Computed values

We ran anisotropic Eliashberg theory in r²SCAN on orthorhombic BaRh2Ga3 (space group Cmcm, No. 63) and found that its anisotropic Eliashberg Tc (r2SCAN, with any spin-orbit correction) is 0.3 K.
When orthorhombic La2InGa2 (space group Cmmm, No. 65) is calculated with anisotropic Eliashberg theory in r²SCAN, the anisotropic Eliashberg Tc (r2SCAN, with any spin-orbit correction) is 1.2 K.